Calculated properties

formula & space group & case & theory & result \\
\hline
Y3NS3 & Pnma & at 300 K & DFT-r2SCAN & cubic anharmonicity of the forces at classical thermal amplitudes as a percentage of the harmonic term 16; four-phonon percentage of the total scattering rate of heat-carrying phonons 6; coherences' conductivity κC as a percentage of total lattice thermal conductivity 7 \\
Nd2MgSnO6 & P21/c & at 600 K & DFT-r2SCAN & cubic anharmonicity of the forces at classical thermal amplitudes as a percentage of the harmonic term 21; four-phonon percentage of the total scattering rate of heat-carrying phonons 11; coherences' conductivity κC as a percentage of total lattice thermal conductivity 20 \\
Ag2ScAlSe4 & Pmn21 & at 300 K & r2SCAN+rVV10 & cubic anharmonicity of the forces at classical thermal amplitudes as a percentage of the harmonic term 23; four-phonon percentage of the total scattering rate of heat-carrying phonons 31; coherences' conductivity κC as a percentage of total lattice thermal conductivity 38 \\
SrMn₃P₃O₁₂ & #74 & at 600 kelvin & r2SCAN+U & cubic anharmonicity of the forces at classical thermal amplitudes as a percentage of the harmonic term 20; four-phonon percentage of the total scattering rate of heat-carrying phonons 13; coherences' conductivity κC as a percentage of total lattice thermal conductivity 28 \\
MgIn2HfO6 & R3 & at 600 K & DFT-r2SCAN & cubic anharmonicity of the forces at classical thermal amplitudes as a percentage of the harmonic term 22; four-phonon percentage of the total scattering rate of heat-carrying phonons 9; coherences' conductivity κC as a percentage of total lattice thermal conductivity 12 \\
pyrite-type RuTe₂ & - & at 600 kelvin & DFT-r2SCAN & cubic anharmonicity of the forces at classical thermal amplitudes as a percentage of the harmonic term 17; four-phonon percentage of the total scattering rate of heat-carrying phonons 11; coherences' conductivity κC as a percentage of total lattice thermal conductivity 4 \\
La2ScCrS6 & P21/c & at 300 K & DFT-r2SCAN & cubic anharmonicity of the forces at classical thermal amplitudes as a percentage of the harmonic term 17; four-phonon percentage of the total scattering rate of heat-carrying phonons 6; coherences' conductivity κC as a percentage of total lattice thermal conductivity 10 \\
AlFeCu₂O₄ & #164 & at 600 kelvin & r2SCAN+U & cubic anharmonicity of the forces at classical thermal amplitudes as a percentage of the harmonic term 22; four-phonon percentage of the total scattering rate of heat-carrying phonons 19; coherences' conductivity κC as a percentage of total lattice thermal conductivity 4 \\
NiZnF₄ & #65 & at 300 kelvin & r2SCAN+U & cubic anharmonicity of the forces at classical thermal amplitudes as a percentage of the harmonic term 21; four-phonon percentage of the total scattering rate of heat-carrying phonons 11; coherences' conductivity κC as a percentage of total lattice thermal conductivity 3 \\
YSiF7 & P21 & at 300 K & DFT-r2SCAN & cubic anharmonicity of the forces at classical thermal amplitudes as a percentage of the harmonic term 14; four-phonon percentage of the total scattering rate of heat-carrying phonons 24; coherences' conductivity κC as a percentage of total lattice thermal conductivity 15 \\
InTe & R-3m & at 300 K & r2SCAN+rVV10 & cubic anharmonicity of the forces at classical thermal amplitudes as a percentage of the harmonic term 20; four-phonon percentage of the total scattering rate of heat-carrying phonons 17; coherences' conductivity κC as a percentage of total lattice thermal conductivity 1 \\
BeK₄P₂ & #166 & at 300 kelvin & r2SCAN+rVV10 & cubic anharmonicity of the forces at classical thermal amplitudes as a percentage of the harmonic term 23; four-phonon percentage of the total scattering rate of heat-carrying phonons 12; coherences' conductivity κC as a percentage of total lattice thermal conductivity 9 \\
Sr₆FeC₂N₇ & #18 & at 300 kelvin & DFT-r2SCAN & cubic anharmonicity of the forces at classical thermal amplitudes as a percentage of the harmonic term 18; four-phonon percentage of the total scattering rate of heat-carrying phonons 19; coherences' conductivity κC as a percentage of total lattice thermal conductivity 22 \\
Bi₄Pd₄Zr₃ & #121 & at 300 kelvin & DFT-r2SCAN & cubic anharmonicity of the forces at classical thermal amplitudes as a percentage of the harmonic term 16; four-phonon percentage of the total scattering rate of heat-carrying phonons 4; coherences' conductivity κC as a percentage of total lattice thermal conductivity 1 \\
fluorite-type PtAl2 & Fm-3m & at 300 K & DFT-r2SCAN & cubic anharmonicity of the forces at classical thermal amplitudes as a percentage of the harmonic term 21; four-phonon percentage of the total scattering rate of heat-carrying phonons 16; coherences' conductivity κC as a percentage of total lattice thermal conductivity 1 \\
BaFe2(P2O7)2 & C2/c & at 600 K & r2SCAN+U & cubic anharmonicity of the forces at classical thermal amplitudes as a percentage of the harmonic term 18; four-phonon percentage of the total scattering rate of heat-carrying phonons 24; coherences' conductivity κC as a percentage of total lattice thermal conductivity 62 \\
MnBr₂ & #164 & at 300 kelvin & r2SCAN+U+rVV10 & cubic anharmonicity of the forces at classical thermal amplitudes as a percentage of the harmonic term 22; four-phonon percentage of the total scattering rate of heat-carrying phonons 9; coherences' conductivity κC as a percentage of total lattice thermal conductivity 3 \\
La3(BO3)S3 & P-1 & at 600 K & DFT-r2SCAN & cubic anharmonicity of the forces at classical thermal amplitudes as a percentage of the harmonic term 20; four-phonon percentage of the total scattering rate of heat-carrying phonons 17; coherences' conductivity κC as a percentage of total lattice thermal conductivity 24 \\
Al₂Ru & #139 & at 600 kelvin & DFT-r2SCAN & cubic anharmonicity of the forces at classical thermal amplitudes as a percentage of the harmonic term 16; four-phonon percentage of the total scattering rate of heat-carrying phonons 9; coherences' conductivity κC as a percentage of total lattice thermal conductivity 1 \\
NbCu₃Se₂S₂ & #35 & at 600 kelvin & DFT-r2SCAN & cubic anharmonicity of the forces at classical thermal amplitudes as a percentage of the harmonic term 27; four-phonon percentage of the total scattering rate of heat-carrying phonons 20; coherences' conductivity κC as a percentage of total lattice thermal conductivity 4 \\
FeAs₃O₉ & #9 & at 300 kelvin & r2SCAN+U & cubic anharmonicity of the forces at classical thermal amplitudes as a percentage of the harmonic term 16; four-phonon percentage of the total scattering rate of heat-carrying phonons 24; coherences' conductivity κC as a percentage of total lattice thermal conductivity 21 \\
fergusonite TaTbO₄ & - & at 600 kelvin & DFT-r2SCAN & cubic anharmonicity of the forces at classical thermal amplitudes as a percentage of the harmonic term 20; four-phonon percentage of the total scattering rate of heat-carrying phonons 10; coherences' conductivity κC as a percentage of total lattice thermal conductivity 18 \\
NiLaSb & #216 & at 300 kelvin & DFT-r2SCAN & cubic anharmonicity of the forces at classical thermal amplitudes as a percentage of the harmonic term 15; four-phonon percentage of the total scattering rate of heat-carrying phonons 23; coherences' conductivity κC as a percentage of total lattice thermal conductivity 12 \\
ScBr₃ & #148 & at 300 kelvin & r2SCAN+rVV10 & cubic anharmonicity of the forces at classical thermal amplitudes as a percentage of the harmonic term 20; four-phonon percentage of the total scattering rate of heat-carrying phonons 14; coherences' conductivity κC as a percentage of total lattice thermal conductivity 6 \\
SrHfO3 & Pnma & at 300 K & DFT-r2SCAN & cubic anharmonicity of the forces at classical thermal amplitudes as a percentage of the harmonic term 14; four-phonon percentage of the total scattering rate of heat-carrying phonons 10; coherences' conductivity κC as a percentage of total lattice thermal conductivity 12 \\
VCeO₄Cl & #12 & at 600 kelvin & DFT-r2SCAN & cubic anharmonicity of the forces at classical thermal amplitudes as a percentage of the harmonic term 21; four-phonon percentage of the total scattering rate of heat-carrying phonons 26; coherences' conductivity κC as a percentage of total lattice thermal conductivity 34 \\
Al₂ZnSe₃S & #1 & at 600 kelvin & DFT-r2SCAN & cubic anharmonicity of the forces at classical thermal amplitudes as a percentage of the harmonic term 25; four-phonon percentage of the total scattering rate of heat-carrying phonons 13; coherences' conductivity κC as a percentage of total lattice thermal conductivity 2 \\
CaCu(AsO4)(OH) & P212121 & at 600 K & DFT-r2SCAN & cubic anharmonicity of the forces at classical thermal amplitudes as a percentage of the harmonic term 25; four-phonon percentage of the total scattering rate of heat-carrying phonons 14; coherences' conductivity κC as a percentage of total lattice thermal conductivity 38 \\
CaB₅O₇F₃ & #36 & at 600 kelvin & DFT-r2SCAN & cubic anharmonicity of the forces at classical thermal amplitudes as a percentage of the harmonic term 16 \\
ScCu₃Ba₄O₉ & #223 & at 600 kelvin & DFT-r2SCAN & cubic anharmonicity of the forces at classical thermal amplitudes as a percentage of the harmonic term 25; four-phonon percentage of the total scattering rate of heat-carrying phonons 8; coherences' conductivity κC as a percentage of total lattice thermal conductivity 22 \\
Cu2ZnSiTe3S & Cm & at 300 K & DFT-r2SCAN & cubic anharmonicity of the forces at classical thermal amplitudes as a percentage of the harmonic term 21; four-phonon percentage of the total scattering rate of heat-carrying phonons 12; coherences' conductivity κC as a percentage of total lattice thermal conductivity 1 \\
Ta₂FeS₆ & #8 & at 300 kelvin & r2SCAN+rVV10 & cubic anharmonicity of the forces at classical thermal amplitudes as a percentage of the harmonic term 14; four-phonon percentage of the total scattering rate of heat-carrying phonons 2; coherences' conductivity κC as a percentage of total lattice thermal conductivity 0.00 \\